[HSE06 + SOC] Ag3SiF7 (space group Cm), holes (remark: The holes are so heavy that they may hop rather than move in bands, which the calculation assumes): thermopower at 600 K for a doping level of 1e+18 cm⁻³ = 801 μV/K, thermopower at 600 K for a doping level of 1e+19 cm⁻³ = 603 μV/K, thermopower at 600 K for a doping level of 1e+20 cm⁻³ = 404 μV/K, thermopower at 600 K for a doping level of 1e+21 cm⁻³ = 208 μV/K
[HSE06 + SOC] NbO2 (space group I41/a), electrons: thermopower at 600 K for a doping level of 1e+18 cm⁻³ = -660 μV/K, thermopower at 600 K for a doping level of 1e+19 cm⁻³ = -463 μV/K, thermopower at 600 K for a doping level of 1e+20 cm⁻³ = -272 μV/K, thermopower at 600 K for a doping level of 1e+21 cm⁻³ = -113 μV/K
[r2SCAN + SOC] InAgGeS4 (space group No. 82), p-type conduction: thermopower at 600 K for a doping level of 1e+18 cm⁻³ = 794 μV/K, thermopower at 600 K for a doping level of 1e+19 cm⁻³ = 595 μV/K, thermopower at 600 K for a doping level of 1e+20 cm⁻³ = 397 μV/K, thermopower at 600 K for a doping level of 1e+21 cm⁻³ = 202 μV/K
[r2SCAN + SOC] Ga2Ge2O7 (space group P21/c), holes: thermopower at 600 K for a doping level of 1e+18 cm⁻³ = 838 μV/K, thermopower at 600 K for a doping level of 1e+19 cm⁻³ = 640 μV/K, thermopower at 600 K for a doping level of 1e+20 cm⁻³ = 442 μV/K, thermopower at 600 K for a doping level of 1e+21 cm⁻³ = 243 μV/K
[HSE06 + SOC] germanium(II) sulfide (space group No. 11), p-type conduction: thermopower at 600 K for a doping level of 1e+18 cm⁻³ = 439 μV/K, thermopower at 600 K for a doping level of 1e+19 cm⁻³ = 283 μV/K, thermopower at 600 K for a doping level of 1e+20 cm⁻³ = 126 μV/K, thermopower at 600 K for a doping level of 1e+21 cm⁻³ = 92 μV/K
[HSE06] beta-germanium(IV) sulfide (space group No. 14), p-type conduction: thermopower at 600 K for a doping level of 1e+18 cm⁻³ = 698 μV/K, thermopower at 600 K for a doping level of 1e+19 cm⁻³ = 500 μV/K, thermopower at 600 K for a doping level of 1e+20 cm⁻³ = 303 μV/K
[HSE06 + SOC] AuCdRbS2 (space group No. 54), p-type conduction: thermopower at 600 K for a doping level of 1e+18 cm⁻³ = 591 μV/K, thermopower at 600 K for a doping level of 1e+19 cm⁻³ = 394 μV/K, thermopower at 600 K for a doping level of 1e+20 cm⁻³ = 207 μV/K, thermopower at 600 K for a doping level of 1e+21 cm⁻³ = 84 μV/K
[HSE06 + SOC] WAlYO6 (space group No. 163), p-type conduction: thermopower at 600 K for a doping level of 1e+18 cm⁻³ = 811 μV/K, thermopower at 600 K for a doping level of 1e+19 cm⁻³ = 613 μV/K, thermopower at 600 K for a doping level of 1e+20 cm⁻³ = 415 μV/K, thermopower at 600 K for a doping level of 1e+21 cm⁻³ = 218 μV/K
[HSE06 + SOC] RhCuS2 (space group No. 166), n-type carriers: thermopower at 600 K for a doping level of 1e+18 cm⁻³ = -616 μV/K, thermopower at 600 K for a doping level of 1e+19 cm⁻³ = -419 μV/K, thermopower at 600 K for a doping level of 1e+20 cm⁻³ = -228 μV/K, thermopower at 600 K for a doping level of 1e+21 cm⁻³ = -90 μV/K
[r2SCAN + SOC] HgCu2SiTe3S (space group No. 8), n-type carriers (remark: The undoped crystal's own electrons and holes change the coefficient by 10 μV/K or more up to 10¹⁹ per cm³ at 600 K and up to 10¹⁹ at 900 K, and the second set's often at heavier doping and lower temperature too. Those values hang on the gap, and on giving electrons and holes the same relaxation time. r2SCAN usually makes a gap too narrow. HSE06 gives these bands a gap of 0.70 eV): thermopower at 600 K for a doping level of 1e+18 cm⁻³ = -121 μV/K, thermopower at 600 K for a doping level of 1e+19 cm⁻³ = -190 μV/K, thermopower at 600 K for a doping level of 1e+20 cm⁻³ = -90 μV/K
[r2SCAN + SOC] inverse perovskite AlSc3C, n-type carriers (remark: The undoped crystal's own electrons and holes change the coefficient by 10 μV/K or more up to 10²⁰ per cm³ at 300 K, up to 10²¹ at 600 K and up to 10²¹ at 900 K, and the second set's often at heavier doping and lower temperature too. Those values hang on the overlap, and on giving electrons and holes the same relaxation time. r2SCAN can close a real gap. HSE06 gives these bands no gap): thermopower at 600 K for a doping level of 1e+18 cm⁻³ = -31 μV/K, thermopower at 600 K for a doping level of 1e+19 cm⁻³ = -33 μV/K, thermopower at 600 K for a doping level of 1e+20 cm⁻³ = -43 μV/K, thermopower at 600 K for a doping level of 1e+21 cm⁻³ = -64 μV/K
[HSE06 + SOC] Ga2Mg2Se2S3 (space group No. 164), n-type carriers: thermopower at 600 K for a doping level of 1e+18 cm⁻³ = -394 μV/K, thermopower at 600 K for a doping level of 1e+19 cm⁻³ = -209 μV/K, thermopower at 600 K for a doping level of 1e+20 cm⁻³ = -107 μV/K
[r2SCAN + SOC] CaSr3Se4 (space group No. 65), p-type conduction: thermopower at 600 K for a doping level of 1e+18 cm⁻³ = 595 μV/K, thermopower at 600 K for a doping level of 1e+19 cm⁻³ = 398 μV/K, thermopower at 600 K for a doping level of 1e+20 cm⁻³ = 210 μV/K, thermopower at 600 K for a doping level of 1e+21 cm⁻³ = 79 μV/K
[HSE06 + SOC] tetragonal BiOI (space group P4/nmm), electrons: thermopower at 600 K for a doping level of 1e+18 cm⁻³ = -512 μV/K, thermopower at 600 K for a doping level of 1e+19 cm⁻³ = -314 μV/K, thermopower at 600 K for a doping level of 1e+20 cm⁻³ = -123 μV/K, thermopower at 600 K for a doping level of 1e+21 cm⁻³ = -48 μV/K
[r2SCAN + SOC] AlZnAsSe (space group No. 160), p-type conduction: thermopower at 600 K for a doping level of 1e+18 cm⁻³ = 583 μV/K, thermopower at 600 K for a doping level of 1e+19 cm⁻³ = 388 μV/K, thermopower at 600 K for a doping level of 1e+20 cm⁻³ = 214 μV/K, thermopower at 600 K for a doping level of 1e+21 cm⁻³ = 92 μV/K
[HSE06] monoclinic Dy2O3 (space group C2/m), electrons: thermopower at 600 K for a doping level of 1e+18 cm⁻³ = -589 μV/K, thermopower at 600 K for a doping level of 1e+19 cm⁻³ = -392 μV/K, thermopower at 600 K for a doping level of 1e+20 cm⁻³ = -205 μV/K, thermopower at 600 K for a doping level of 1e+21 cm⁻³ = -76 μV/K